HSE06 + SOC predicts that In2SiS3 in #2 has an intrinsic thermopower at 900 K of -108 μV K⁻¹.
SevenNet-l3i5+D3(BJ) (machine-learned potential) gives Ca2CdTeO6 in R3 a mean atomic volume of 13.4 Å^3/atom.